First-principles data

Crystal, Space group, Case, Method, Formation energy with Fermi level at valence band top (charge +1) [eV], Formation energy with Fermi level at valence band top (charge 0) [eV], Formation energy with Fermi level at valence band top (charge -1) [eV]
monoclinic Al4Se7Sn, "Pc, No. 7", "In substituting for Sn, at the defect's most favorable μ limit", r²SCAN+rVV10 with HSE06 band edges, -0.16, 0.83, 1.97